DFT (r2SCAN) run on AgRu(PO4)2 in C2/m, monoclinic finished: minimum phosphorus–oxygen bond distance d_min = 1.49 Å, minimum ruthenium–oxygen bond distance d_min = 1.92 Å, minimum silver–oxygen bond distance d_min = 2.14 Å
DFT (r2SCAN) run on hexagonal Co2Ge finished: minimum cobalt–germanium bond distance d_min = 2.33 Å, Co–Co nearest-neighbor distance = 2.45 Å
DFT (r2SCAN) run on Sc3SiN2 in P63/mmc, hexagonal finished: minimum scandium–nitrogen bond distance d_min = 2.19 Å, minimum scandium–silicon bond distance d_min = 2.83 Å
DFT (r2SCAN) run on Mg7In6 in R-3m finished: Mg–Mg nearest-neighbor distance = 2.97 Å, In–In nearest-neighbor distance = 3.02 Å, minimum magnesium–indium bond distance d_min = 3.10 Å
r²SCAN+U run on Rb4BaPu3O12 in R-3, rhombohedral finished: minimum plutonium–oxygen bond distance d_min = 1.88 Å, minimum barium–oxygen bond distance d_min = 2.54 Å, minimum rubidium–oxygen bond distance d_min = 3.09 Å
DFT (r2SCAN) run on NiAs-type PtBi finished: Pt–Pt nearest-neighbor distance = 2.77 Å, minimum platinum–bismuth bond distance d_min = 2.88 Å
r²SCAN+rVV10 run on CsAcAu2Sb2 in P-3m1, trigonal finished: minimum gold–antimony bond distance d_min = 2.74 Å, minimum actinium–gold bond distance d_min = 3.40 Å, minimum cesium–antimony bond distance d_min = 3.92 Å
r²SCAN+rVV10 run on La4PdTe3 in Cmmm, orthorhombic finished: minimum lanthanum–palladium bond distance d_min = 3.00 Å, minimum lanthanum–tellurium bond distance d_min = 3.18 Å
r²SCAN+rVV10 run on C12H16BN6NaS3 in P-1, triclinic finished: minimum carbon–hydrogen bond distance d_min = 1.08 Å, minimum boron–hydrogen bond distance d_min = 1.20 Å, minimum carbon–nitrogen bond distance d_min = 1.36 Å, minimum carbon–sulfur bond distance d_min = 1.69 Å, minimum sodium–hydrogen bond distance d_min = 2.76 Å
r²SCAN+U run on CuCrSbO6 in P42nm finished: minimum chromium–oxygen bond distance d_min = 1.89 Å, minimum copper–oxygen bond distance d_min = 1.96 Å, minimum antimony–oxygen bond distance d_min = 1.97 Å
r²SCAN+U+rVV10 run on In2CrF6 in C2/m, monoclinic finished: minimum chromium–fluorine bond distance d_min = 1.90 Å, minimum indium–fluorine bond distance d_min = 2.15 Å
DFT (r2SCAN) run on Mn2Pd9In in P4/mmm, tetragonal finished: minimum manganese–palladium bond distance d_min = 2.75 Å, Pd–Pd nearest-neighbor distance = 2.75 Å, minimum palladium–indium bond distance d_min = 2.78 Å